First-principles data

Calculations on RbAgBr₂ (P-3m1, No. 164) with SevenNet-l3i5 (machine-learned potential) yield a unit cell volume (4 atoms) of 131.2 Å³. Calculations on SrC₂N₂S₂ (C2/c, No. 15) with PET-OMAD-S (machine-learned potential) yield a unit cell volume of 521.5 Å³ and a number of atoms in the cell of 28. Calculations on LaRuNAs (P4/nmm, No. 129) with PET-OMat-S (machine-learned potential) yield a unit cell volume (Z = 2) of 140.1 Å³. With DFT (PBEsol), we obtain for TiSi₃O₈ (Immm, No. 71) a unit cell volume of 204.1 Å³ and a number of atoms in the cell of 24.